First-principles data

| Crystal | Symmetry | Case | lab value | Functional | Remark | Result |
|---|---|---|---|---|---|---|
| zinc-blende GaP | F-43m | - | zone-centre TO phonon = 10.95 THz (zinc blende, 298 K, Raman) | OFR2 | - | TO phonon at Γ 358 cm⁻¹ |
| alpha-Li5AlO4 | - | antisite lithium on the aluminum sublattice (LiAl) | - | r2SCAN with HSE06 band edges | further charges may be stable | zero phonon line (electron capture at charge -1) 3.21 eV; relaxation energy (electron capture at charge -1) 1.08 eV; mean phonon energy (electron capture at charge -1) 75 meV; lower bound on the Huang Rhys factor (electron capture at charge -1) 14.4; classical barrier to nonradiative capture (electron capture at charge -1) 1.06 eV; emission peak if radiative (electron capture at charge -1) 2.13 eV |
| clinopyroxene SrMnGe2O6 | - | - | - | r2SCAN+U | - | mean Bader basin volume (Sr) 16.4 Å³; mean Bader basin volume (Mn) 9.8 Å³; mean Bader basin volume (Ge) 8.0 Å³; mean Bader basin volume (O) 14.8 Å³ |
| CrVMoO7 | No. 2 | - | - | HSE06 hybrid DFT | - | electronic permittivity 4.02; refractive index 2.00; birefringence 0.132; reflectance below the gap 0.112; electronic polarisability 16.7 Å³ per formula unit |
| SrSm2Al2O7 | I4/mmm | holes | - | r2SCAN + spin-orbit coupling | - | Seebeck coefficient at 900 K (doping 1e+18 per cm³) 819 μV/K; Seebeck coefficient at 900 K (doping 1e+19 per cm³) 621 μV/K; Seebeck coefficient at 900 K (doping 1e+20 per cm³) 424 μV/K; Seebeck coefficient at 900 K (doping 1e+21 per cm³) 239 μV/K |
| ordered Mg1.5Zn0.5GeO4 | No. 164 | - | - | r2SCAN meta-GGA | - | mean electron effective mass 0.35 electron masses |
| RbPaSnS4 | No. 74 | - | - | r2SCAN+rVV10 | - | electron density of states mass 5.4 m_e; effective density of conduction states at 300 K 3.2e+20 per cm³; distance to the next conduction band 0.00 eV; hole mass 0.71 m_e; hole density of states mass 0.72 m_e; effective density of valence states at 300 K 1.5e+19 per cm³ |
| Hf2Ti2In | No. 71 | - | - | SCAN+rVV10 | - | volume 19.6 Å³ per atom |
| HfTaMn2Ir2Al2 | No. 115 | - | - | r2SCAN meta-GGA | - | theoretical band gap 0.00 eV |
| ScSnO2 | No. 12 | - | - | rVV10 | - | density of states within about 0.4 eV of the Fermi level 0.118 states/eV per atom |
| ordered Ba0.5Sr0.5AlF5 | No. 5 | - | - | DFT-LDA | - | mean electron effective mass 0.54 electron masses |
| ordered RuSn0.5Si0.5 | No. 123 | - | - | r2SCAN meta-GGA | - | mean Bader charge (Ru) -0.66 e; mean Bader charge (Sn) 0.58 e; mean Bader charge (Si) 0.74 e |
| In5AlP4As2 | No. 156 | - | - | r2SCAN meta-GGA | - | mean electron effective mass 0.07 electron masses |
| SnV2O7 | No. 205 | - | - | HSE06 hybrid DFT | - | theoretical band gap 4.28 eV |
| Ba6YCu3O11 | Cm | - | - | r2SCAN meta-GGA | - | net magnetic moment 0.00 μB per atom |
| ordered Sn2CTe0.5Se0.5 | No. 187 | at 3 GPa | - | DFT-LDA | - | volume 18.8 Å³ per atom |